Within DFT-PBEsol, rhombohedral InPt3 in R-3m, no. 166 is found to have a conventional cell volume (hexagonal axes) of 191.0 Å³ and a number of atoms in the cell of 12.
rhombohedral BiAl2ScO6 in R3, no. 146 was studied in SevenNet-0 (machine-learned potential), where its volume of the conventional unit cell (hexagonal axes, 30 atoms) equals 319.5 Å³ and its volume per atom equals 10.65 Å³.
beta-Ge3N4 in P63/m was studied in DFT-PBEsol, where its unit cell volume (Z = 2) equals 175.8 Å³.
Within DFT-r2SCAN, hexagonal NiZr2AsP in P6_3/mmc, no. 194 is found to have a unit cell volume of 167.3 Å³ and a number of formula units Z of 2.
monoclinic NbTaS4 in P2/m, no. 10 was studied in DFT (LDA), where its volume of the unit cell equals 111.0 Å³ and its number of formula units Z equals 1.
trigonal AlGaInP3 in P3m1, no. 156 was studied in GFN1-xTB (tight binding), where its volume of the conventional unit cell (Z = 2) equals 278.3 Å³.
Within DFT-r2SCAN, monoclinic Ga3InPSb3 in Cm, no. 8 is found to have a unit-cell volume of 367.1 Å³ and a number of formula units Z of 2.
Within DFT-r2SCAN, trigonal ZnCaO2 in P3m1, no. 156 is found to have a unit cell volume of 174.6 Å³ and a number of atoms in the cell of 12.
Within SevenNet-0 (machine-learned potential), BaAg2Se2 in I4/mmm is found to have a volume of the conventional unit cell of 254.5 Å³ and a number of formula units Z of 2.
Within r2SCAN+rVV10, tetragonal HgNa2Se2 in I4/mmm, no. 139 is found to have a unit cell volume of 287.2 Å³, a number of atoms in the cell of 10 and a volume per atom of 28.72 Å³.
LuMn4Al8 in I4/mmm was studied in DFT-PBEsol, where its unit cell volume (26 atoms) equals 366.9 Å³ and its volume per atom equals 14.11 Å³.
orthorhombic Al4PSb3 in Amm2, no. 38 was studied in DFT-PBE, where its volume of the conventional unit cell (16 atoms) equals 442.9 Å³.
Within DFT-PBEsol, hcp In is found to have a volume of the conventional unit cell (2 atoms) of 51.51 Å³ and a volume per atom of 25.75 Å³.
monoclinic PtV4 in C2/m, no. 12 was studied in DFT-PBEsol, where its unit cell volume (Z = 2) equals 132.6 Å³.
Within DFT-PBE, cubic Au in Fm-3m, no. 225 is found to have a cell volume V of 71.84 Å³, a number of atoms in the cell of 4 and a volume per atom of 17.96 Å³.
tetragonal CuTiHf in P4/mmm, no. 123 was studied in DFT-r2SCAN, where its volume of the conventional unit cell equals 101.2 Å³ and its number of formula units Z equals 2.
antifluorite Li2O was studied in r2SCAN0, where its unit cell volume equals 93.36 Å³ and its number of formula units Z equals 4.
Within PET-OMat-S (machine-learned potential), cubic Mo4ZrHf in F-43m, no. 216 is found to have a volume of the unit cell of 437.4 Å³ and a number of formula units Z of 4.
Within DFT-r2SCAN, tetragonal CuCa3N2S in P4/mmm, no. 123 is found to have a volume of the conventional unit cell of 125.0 Å³ and a number of atoms in the cell of 7.
Within DFT-PBEsol, triclinic AlGaSiO5 in P-1, no. 2 is found to have a volume of the conventional unit cell (Z = 4) of 309.1 Å³.
Within DFT-r2SCAN, tetragonal Pd4Mn in I4/m, no. 87 is found to have a volume of the conventional unit cell of 149.0 Å³, a number of atoms in the cell of 10 and a volume per atom of 14.90 Å³.
cubic GaMg3N in Pm-3m, no. 221 was studied in AM05, where its volume of the conventional unit cell equals 77.63 Å³ and its number of formula units Z equals 1.
monoclinic SnGeBi2Sb2Te8 in C2/m, no. 12 was studied in rev-vdW-DF2, where its unit cell volume equals 911.3 Å³ and its number of atoms in the cell equals 28.
Within SevenNet-0 (machine-learned potential), orthorhombic VTaTi2ZrN5 in Imm2, no. 44 is found to have a unit-cell volume (Z = 2) of 206.1 Å³.
Within MACE-MPA-0 (machine-learned potential), trigonal In2Zr4BO in P-3m1, no. 164 is found to have a volume of the unit cell (8 atoms) of 147.4 Å³.
tetragonal GaPt2Ti3 in P4/mmm, no. 123 was studied in TM, where its volume of the unit cell equals 90.86 Å³ and its number of atoms in the cell equals 6.
Within r2SCAN+U, monoclinic VFeO3 in P2_1/c, no. 14 is found to have a cell volume V of 213.6 Å³ and a number of formula units Z of 4.
Within HSE03, trigonal Na2Se in P-3m1, no. 164 is found to have a unit cell volume (3 atoms) of 94.70 Å³.
Within BLYP, trigonal Al3NiIrRu in P3m1, no. 156 is found to have a unit cell volume of 82.33 Å³ and a number of formula units Z of 1.
monoclinic MoNbTa2C4 in C2/m, no. 12 was studied in MACE-MPA-0 (machine-learned potential), where its unit cell volume equals 178.3 Å³ and its number of formula units Z equals 2.
tetragonal PdRaF4 in P4_2/mmc, no. 131 was studied in r2SCAN+rVV10, where its cell volume (12 atoms) equals 256.7 Å³ and its volume per atom equals 21.39 Å³.
rhombohedral CdCl2 in R-3m, no. 166 was studied in PET-MAD-S 1.6+D3(BJ) (machine-learned potential), where its unit cell volume (hexagonal axes, 9 atoms) equals 222.1 Å³.